DFT results

## Fe8 Ga1 (space group P-3m1, #164)
r²SCAN results
modulus of rigidity: 68 GPa
modulus of elasticity: 181 GPa

## AgZn2InSe4 (space group I-4)
r2SCAN+rVV10 results
modulus of rigidity: 20 GPa
modulus of elasticity: 55 GPa